DFT results

Task: estimate the r²SCAN result for Pd2PtP [Pnma].
Answer: hull distance 27 meV atom⁻¹, crystal binding energy relative to isolated atoms 4.76 eV/atom, electronic density of states at the Fermi level N(E_F) 0.37 per eV per atom, bare Sommerfeld coefficient 3.48 mJ/(mol K²), calculated density 12.28 g/cm3 and formation energy with SOC -0.424 eV/atom

Task: estimate the r²SCAN result for CoPt6Ge [Fmmm].
Answer: hull distance 112 meV atom⁻¹, crystal binding energy relative to isolated atoms 5.46 eV/atom, electronic density of states at the Fermi level N(E_F) 0.67 per eV per atom, bare Sommerfeld coefficient 12.56 mJ/(mol K²), calculated density 18.21 g/cm3 and formation energy with SOC -0.096 eV/atom

Task: estimate the r²SCAN result for La2Pd2AsPO2 [P4mm].
Answer: hull distance 8 meV atom⁻¹, crystal binding energy relative to isolated atoms 5.58 eV/atom, electronic density of states at the Fermi level N(E_F) 0.36 per eV per atom, bare Sommerfeld coefficient 6.72 mJ/(mol K²) and calculated density 7.12 g/cm3

Task: estimate the r2SCAN+rVV10 result for Sr3Y3ScSe8 [R-3m].
Answer: hull distance 37 meV atom⁻¹, crystal binding energy relative to isolated atoms 5.17 eV/atom, electronic density of states at the Fermi level N(E_F) 0.29 per eV per atom, bare Sommerfeld coefficient 10.2 mJ/(mol K²) and calculated density 4.86 g/cm3